First-principles data

At the HSE level, praseodymium tungsten oxide (Pr2W2O9) in P2_1/c, #14 shows a cell volume (Z = 4) of 679.1 Å³.
According to r²SCAN, Cu3Be intermetallic in P4/mmm, #123 has a unit-cell volume (Z = 1) of 41.96 Å³ and a volume per atom of 10.49 Å³.
At the r²SCAN level, hafnium molybdenum platinum sulfide (HfMo2PtS8) in C2/m, #12 shows a volume of the unit cell of 486.4 Å³ and a number of atoms in the cell of 24.
At the PET-OMat-S (machine-learned potential) level, TiV3W8 intermetallic in P-4m2, #115 shows a unit-cell volume of 203.4 Å³ and a number of formula units Z of 1.
At the GGA-PBEsol level, TiTaIr2 intermetallic in P4/mmm, #123 shows a cell volume V of 60.32 Å³ and a number of formula units Z of 1.
According to HSEsol, ZrScTi2V2Ru2 in P-4m2 has a cell volume of 128.3 Å³, a number of formula units Z of 1 and a volume per atom of 16.04 Å³.
According to PET-OMat-S (machine-learned potential), TiAuCu2 in Fm-3m has a unit cell volume of 227.4 Å³ and a number of atoms in the cell of 16.
At the HSE level, magnesium mercury selenide (Mg3Hg4Se7) in R3m, #160 shows a conventional cell volume (hexagonal axes, 42 atoms) of 1182 Å³.
According to PET-OMat-S (machine-learned potential), Co (cobalt metal) in Im-3m, #229 has a unit-cell volume of 22.02 Å³, a number of atoms in the cell of 2 and a volume per atom of 11.01 Å³.
According to r2SCAN+rVV10, C2H8ClNS in P2_1/c, #14 has a cell volume V of 537.2 Å³ and a number of formula units Z of 4.
At the HSE level, strontium selenide (Sr4Se3) in R-3m, #166 shows a cell volume (hexagonal axes) of 730.7 Å³ and a number of atoms in the cell of 21.
At the GGA-PBE level, rock-salt magnesium monoxide shows a volume of the conventional unit cell (Z = 4) of 76.53 Å³ and a volume per atom of 9.566 Å³.